With r2SCAN meta-GGA, we obtain for Zn₃(VO)₂(PO₄)₄ (space group Fmm2) an energy separation between the two highest valence bands of 0.07 eV. Calculations on Mo0.5W0.5Se2 on WTeS with HSE06 with r2SCAN's spin-orbit shift yield a theoretical bandgap of WTeS of 1.649 eV and a theoretical bandgap of Mo₀.₅W₀.₅Se₂ of 1.759 eV. With r2SCAN meta-GGA, we obtain for Ni3Pt2 (space group Pm) a compression modulus of 216 GPa. With r2SCAN+rVV10, we obtain for Sr₆In₂ON (space group Fm3̄m) a largest sphere-integrated spin magnetic moment of 0.41 Bohr magnetons. Calculations on antimony(V) sulfide (space group P2₁2₁2) with HSE06 hybrid DFT yield a theoretical lowest direct bandgap of 2.57 eV. Calculations on Mo₂O (space group C2/m) with r2SCAN meta-GGA yield a theoretical VBM–CBM gap of 0.00 eV. With r2SCAN meta-GGA, we obtain for In₂GeTe (space group I4̄2d) an e-ph coupling parameter for 0.05 doped holes per atom using the r²SCAN functional of 0.318, a logarithmic average frequency of the Eliashberg function α²F(ω) from r2SCAN with 0.05 doped holes per atom of 9.4 meV, a r2SCAN superconducting transition temperature from anisotropic theory with 0.05 holes per atom of 0.0 K and a superconducting T_c at 0.05 holes/atom (r2SCAN) of 0.0 K. With DFT (PBEsol), we obtain for cadmium metaphosphate (space group P3̄1m) a Debye temperature from elastic wave velocities of 645.2 K.